First-principles data

Sc2Sn (P63/mmc) by DFT-r2SCAN → interband ε2 (3 eV) 12, interband ε2 (5 eV) 8.0
KAlH4P4O14 (P-1), at 300 K by r2SCAN+rVV10 → median speed (heat carriers) 3.0 km/s
Ti3O3N2 (Cmcm), (110) surface plane, outermost layer 2 N, subsurface O by DFT-r2SCAN → tensile surface stress averaged over directions 1.5 N/m
BaBiRuO6 (P312), at T = 600 K by DFT-r2SCAN → cubic forces at classical thermal displacements percent of harmonic 22, four phonon percent of heat carrying phonons scattering 13, tunnelling percent of conductivity 13